Calculated properties

Calculations on LaCuCoP2 (I-4m2, No. 119) with WC yield a cell volume (10 atoms) of 154.8 Å³ and a volume per atom of 15.48 Å³. With HSE06, we obtain for TlHgO2Cl (C2/m, No. 12) a cell volume (Z = 4) of 413.2 Å³ and a volume per atom of 20.66 Å³. Calculations on Mg2CdZn3O6 (Cm, No. 8) with SevenNet-l3i5 (machine-learned potential) yield a cell volume of 312.6 Å³ and a number of formula units Z of 2. With r2SCAN+SOC, we obtain for Mo4ZrN4 (I4/m, No. 87) a cell volume of 200.3 Å³, a number of formula units Z of 2 and a volume per atom of 11.13 Å³. With PET-OMAD-S (machine-learned potential), we obtain for Ag3SBr (R3) a cell volume (hexagonal axes) of 317.7 Å³ and a number of formula units Z of 3. With PBEsol, we obtain for NdTlSe2 (R-3m, No. 166) (remark: not the ground state) a cell volume (hexagonal axes, 12 atoms) of 350.2 Å³. With r2SCAN+rVV10, we obtain for CsSb2F11 (P21/c, No. 14) a cell volume of 894.3 Å³ and a number of formula units Z of 4. Calculations on Ni7Al2Pb2 (P-6m2, No. 187) with AM05 yield a cell volume (11 atoms) of 149.0 Å³.